Compound	Symmetry	Method	Result
Cs2WO4	Pnma	r2SCAN meta-GGA	unit cell volume 657.4 Å³; number of atoms in the cell 28
orthorhombic Pd₃Cu₄Au₄	No. 71	r2SCAN meta-GGA	volume of the conventional unit cell 323.4 Å³; number of atoms in the cell 22